Computed values

NbNaK₂O₄ in No. 82; SevenNet-l3i5 (machine-learned potential); conventional cell volume: 322.5 Å³; number of formula units Z: 2
LiGaS2 in Pmn21; GGA-PBEsol; cell volume: 162.2 Å³; number of formula units Z: 2
fcc platinum; GGA-PBE; conventional cell volume: 62.47 Å³; number of atoms in the cell: 4
CsLaNb2O7 in Pmc21; HSE; volume of the unit cell (22 atoms): 344.1 Å³
Al₃NiHf₅ in No. 193; r²SCAN; unit cell volume: 339.1 Å³; number of atoms in the cell: 18
VSSe in No. 186; PBE+D3(BJ); unit-cell volume: 105.4 Å³; number of atoms in the cell: 6; volume per atom: 17.56 Å³
HgTiNa in No. 11; r²SCAN; unit cell volume: 1588 Å³; number of atoms in the cell: 72
In₂SnS₂Te₂ in No. 160; rVV10; cell volume (hexagonal axes): 590.1 Å³; number of formula units Z: 3; volume per atom: 28.10 Å³
RhHf in No. 221; GGA-PBEsol; volume of the conventional unit cell (2 atoms): 33.78 Å³
ScCu3Ga2O6 in C2/m; r²SCAN; unit cell volume (24 atoms): 275.6 Å³
ordered MgSi₀.₅Ge₀.₅As₂ in No. 82; vdW-DF3-opt2; unit cell volume (16 atoms): 391.2 Å³
NaRuF6 in P312; GGA-PBEsol; unit cell volume (Z = 1): 119.5 Å³; volume per atom: 14.94 Å³